First-principles data

Calculations on the point defect N_Se in hexagonal WMoSe4 (P-6m2) (2h (1/3, 2/3, z) site with z = 0.13, growth conditions minimizing the defect formation energy) with r2SCAN+rVV10 with HSE06 band edges yield a defect formation energy at the valence band maximum (q = 0) of 1.43 eV and a defect formation energy at the valence band maximum (q = -1) of 1.86 eV.
With r2SCAN with HSE06 band edges, we obtain for the point defect Al_Hf in triclinic Hf3ZrO8 (P-1) (2i, frac. coords. 0.22 0.21 0.98, growth conditions minimizing the defect's E_form) a defect formation energy at the valence band maximum (q = +1) of 2.18 eV, a defect formation energy at the valence band maximum (q = 0) of 2.81 eV and a defect formation energy at the valence band maximum (q = -1) of 3.92 eV.
Calculations on the point defect Si_V in sulvanite Cu3VS4 (under the most favorable growth conditions for the defect) with r2SCAN with HSE06 band edges yield a defect formation energy at the valence band maximum (q = +1) of 2.34 eV, a defect formation energy at the valence band maximum (q = 0) of 1.49 eV and a defect formation energy at the valence band maximum (q = -1) of 2.29 eV.
Calculations on the point defect H_i in triclinic Y6PdBr10 (P-1) (under the most favorable growth conditions for the defect) with r2SCAN+rVV10 with HSE06 band edges yield a defect formation energy at the valence band maximum (q = +1) of 0.73 eV and a defect formation energy at the valence band maximum (q = -1) of 1.36 eV.
With r2SCAN with HSE06 band edges, we obtain for the point defect F_O in tetragonal Y2Mo3O12 (P-421m) (Wyckoff position 8f (0.04, 0.81, 0.1), at the chemical potential limit most favorable to the defect) a defect formation energy at the valence band maximum (q = +1) of -2.10 eV, a defect formation energy at the valence band maximum (q = 0) of 2.09 eV and a defect formation energy at the valence band maximum (q = -1) of 7.86 eV.
Calculations on the point defect Bi_i in monoclinic Bi14O16(SeO4)5 (C2) (in equilibrium with the host's decomposition products) with r2SCAN with HSE06 band edges yield a defect formation energy at the valence band maximum (q = +3) of -1.55 eV, a defect formation energy at the valence band maximum (q = +2) of 1.13 eV and a defect formation energy at the valence band maximum (q = +1) of 2.88 eV.
With r2SCAN+rVV10 with HSE06 band edges, we obtain for the point defect O_Bi in tetragonal Ca5Bi3F (I4/mcm) (Wyckoff site 8h, x = 0.34, y = 0.84, z = 0, growth conditions giving the lowest defect formation energy) a defect formation energy at the valence band maximum (q = +1) of 1.94 eV, a defect formation energy at the valence band maximum (q = 0) of 2.00 eV and a defect formation energy at the valence band maximum (q = -1) of 2.45 eV.
Calculations on the point defect Mg_Ca in tetragonal CaMg3SiN4 (I41/a) (under the most favorable growth conditions for the defect) with r2SCAN with HSE06 band edges yield a defect formation energy at the valence band maximum (q = 0) of 0.88 eV, a defect formation energy at the valence band maximum (q = -1) of 4.72 eV and a defect formation energy at the valence band maximum (q = -2) of 9.12 eV.